With LDA, we obtain for Ga2Se2Te in Immm a conventional cell volume (10 atoms) of 233.3 Å³.